[DFT-r2SCAN] AlRhTiV [F-43m, cubic]: energy above hull (E_hull) = 0.0 meV per atom, cohesive energy of the solid = 5.37 eV/atom, ρ = 6.54 g cm⁻³
[DFT-r2SCAN] K2O12Te3Zr [R-3m, rhombohedral]: energy above hull (E_hull) = 0.0 meV per atom, cohesive energy of the solid = 4.42 eV/atom, ρ = 4.53 g cm⁻³, formation energy per atom including spin-orbit coupling = -1.729 eV/atom